BaYZr2O5N in P1 by HSE → calculated smallest valence-to-conduction band separation at the same k-point 4.41 eV